{"compound": "rock salt germanium(II) sulfide", "method": "r²SCAN+SOC", "unit cell volume (Z = 4) [Å³]": 156.6}
{"compound": "ZrTiNb2B8", "space_group": "Cmmm", "method": "PET-OMat-S (machine-learned potential)", "volume of the conventional unit cell (24 atoms) [Å³]": 225.4}
{"compound": "sodium cyanamide (Na2CN2)", "space_group": "C2/m", "method": "PBEsol", "unit cell volume [Å³]": 129.0, "number of atoms in the cell": 10}
{"compound": "AgAu4Sb", "space_group": "C2/m", "method": "r2SCAN", "cell volume (12 atoms) [Å³]": 226.3, "volume per atom [Å³]": 18.86}
{"compound": "In2Ca3As4", "space_group": "C2/m", "method": "r2SCAN", "conventional cell volume (Z = 2) [Å³]": 506.3, "volume per atom [Å³]": 28.13}
{"compound": "ZnCd4S5", "space_group": "R3m", "method": "optB88-vdW", "volume of the conventional unit cell (hexagonal axes) [Å³]": 752.8, "number of formula units Z": 3}
{"compound": "Ba8Hf7TiO24", "space_group": "Amm2", "method": "r2SCAN", "conventional cell volume [Å³]": 1154, "number of formula units Z": 2}
{"compound": "Cu2Pd8Fe", "space_group": "C2/m", "method": "MACE-MPA-0 (machine-learned potential)", "cell volume V [Å³]": 322.0, "number of formula units Z": 2}